First-principles data

revTPSS gives post-aragonite SrCO3 (remark: doubtful: it includes the strain energy of another functional's geometry) a relative total energy (R3m phase taken as zero) of 56.28 meV/atom.